Calculated properties

compound, symmetry, case, functional, result
C15 KBi2, -, -, PBEsol, lowest optical phonon at the zone centre (negative if imaginary) 38.51 cm⁻¹; mean linear thermal expansion coefficient at 300 K 22.25 10⁻⁶/K; mean Grüneisen parameter at 300 K 1.958; heat capacity at constant pressure at 300 K 78.03 J/(mol K); entropy at 298.15 K 168.51 J/(mol K)
Zr3C2, Fddd, -, "PBEsol, harmonic", ratio of the lowest phonon gap's upper edge to its lower (1 if there is no gap) by PBEsol 1.71; zero-point energy by PBEsol 62.3 meV per atom; vibrational entropy at 298 K by PBEsol 98.5 J/(mol K)
Ni6Be3Si, P4/mmm, temperature: 700, "PET-MAD, anharmonic (SCPH) (on a structure that the potential relaxed and DFT didn't)", vibrational entropy at 700 K by SCPH in a learned potential 403 J/(mol K); temperature from which it is stable by SCPH in a learned potential 0.0 K
MnAs2O6, P-31m, -, "harmonic phonons (r²SCAN+U, with PBE+U's Born charges)", "vibrational entropy at 298 K by r2SCAN+U 135.9 J/(mol K); lowest phonon among the waves that double the cell (negative if imaginary) by r2SCAN+U 79 cm⁻¹; ratio of the lowest phonon gap's upper edge to its lower (1 if there is no gap) by r2SCAN+U 1; highest phonon at Γ without the LO shift by r2SCAN+U 741 cm⁻¹; most imaginary phonon (negative, or 0 if there is none) by r2SCAN+U 0 cm⁻¹; lowest optical phonon at Γ (negative if imaginary) by r2SCAN+U 171 cm⁻¹"
Ga2AlSb3, P3m1, -, PET-OMAD-S (machine-learned potential), lowest optical phonon at the zone centre (negative if imaginary) 40.67 cm⁻¹; mean linear thermal expansion coefficient at 300 K 5.969 10⁻⁶/K; thermal expansion coefficient across the c axis at 300 K 6.468 10⁻⁶/K; thermal expansion coefficient along the c axis at 300 K 4.973 10⁻⁶/K; mean Grüneisen parameter at 300 K 0.638; heat capacity at constant pressure at 300 K 141.36 J/(mol K)